{"formula": "Ag2S", "sg": "Cmcm", "xc": "DFT-PBEsol", "volume of the conventional unit cell [Å³]": 232.4, "number of formula units Z": 4}
{"formula": "Na2ThSe3", "sg": "No. 12", "xc": "r2SCAN+rVV10", "volume of the conventional unit cell [Å³]": 644.6, "number of atoms in the cell": 24}
{"formula": "Cd5S3Se2", "sg": "I-4m2", "xc": "Stillinger-Weber (force field)", "volume of the conventional unit cell [Å³]": 518.9, "number of atoms in the cell": 20}
{"formula": "LaV12B6", "sg": "No. 166", "xc": "DFT-PBE", "volume of the conventional unit cell (hexagonal axes) [Å³]": 703.9, "number of formula units Z": 3, "volume per atom [Å³]": 12.35}
{"formula": "Ag2Cr3NbS8", "sg": "No. 5", "xc": "DFT (r2SCAN)", "volume of the conventional unit cell [Å³]": 540.4, "number of formula units Z": 2, "volume per atom [Å³]": 19.30}
{"formula": "MgSnO3", "sg": "No. 167", "xc": "DFT (r2SCAN)", "volume of the conventional unit cell (hexagonal axes, 30 atoms) [Å³]": 343.7}
{"formula": "PtCo3Si4", "sg": "No. 146", "xc": "DFT (r2SCAN)", "volume of the conventional unit cell (hexagonal axes, Z = 3) [Å³]": 275.6}
{"formula": "Ga5P2As2Sb", "sg": "No. 44", "xc": "DFT-PBEsol", "volume of the conventional unit cell [Å³]": 453.4, "number of formula units Z": 2, "volume per atom [Å³]": 22.67}
{"formula": "zincblende BP", "sg": "No. 216", "xc": "GFN1-xTB (tight binding)", "volume of the conventional unit cell [Å³]": 95.75, "number of atoms in the cell": 8}
{"formula": "zincblende InBi", "xc": "PET-OMat-S (machine-learned potential)", "volume of the conventional unit cell [Å³]": 323.3, "number of formula units Z": 4, "volume per atom [Å³]": 40.41}
{"formula": "Hf3CSb", "sg": "No. 63", "xc": "DFT (r2SCAN)", "volume of the conventional unit cell [Å³]": 359.6, "number of atoms in the cell": 20}
{"formula": "Fr2TaCl6", "sg": "No. 225", "xc": "PET-MAD-S 1.6 (machine-learned potential)", "volume of the conventional unit cell (Z = 4) [Å³]": 1111}
{"formula": "La2Pt3In3", "sg": "No. 38", "xc": "DFT (LDA)", "volume of the conventional unit cell [Å³]": 351.3, "number of formula units Z": 2}
{"formula": "KGa2", "sg": "No. 74", "xc": "DFT (r2SCAN)", "volume of the conventional unit cell [Å³]": 292.1, "number of atoms in the cell": 12}
{"formula": "WReS4", "sg": "No. 8", "xc": "r2SCAN+D3(BJ)", "volume of the conventional unit cell (Z = 2) [Å³]": 214.0}
{"formula": "B1 ScP", "xc": "DFT (LDA)", "volume of the conventional unit cell (Z = 4) [Å³]": 141.1}